Calculated properties

Calculations on TlAgHgI4 (I-4) with HSE06 yield a unit cell volume of 680.8 Å³ and a number of formula units Z of 2.
Calculations on orthorhombic BaCa$_3$O$_4$ (#65) with SevenNet-l3i5+D3(BJ) (machine-learned potential) yield a unit cell volume of 252.2 Å³ and a number of formula units Z of 2.
Calculations on rhombohedral Zr$_3$Ge$_3$N$_8$ (#146) with PET-OMat-S (machine-learned potential) yield a unit cell volume (hexagonal axes) of 557.1 Å³, a number of atoms in the cell of 42 and a volume per atom of 13.26 Å³.
With PBEsol, we obtain for tetragonal ReNCl (#129) a unit cell volume of 92.21 Å³ and a number of atoms in the cell of 6.